{"compound": "Sc3NiSi3", "space_group": "Pnma", "method": "DFT (r2SCAN)", "theoretical E_g [eV]": 0.0}
{"compound": "CaRhSb2", "space_group": "P4/nmm", "method": "DFT (r2SCAN)", "theoretical E_g [eV]": 0.0}